{"formula": "V17SiO45", "sg": "Cm", "xc": "r2SCAN+U", "volume of the conventional unit cell [Å³]": 1559, "number of atoms in the cell": 126}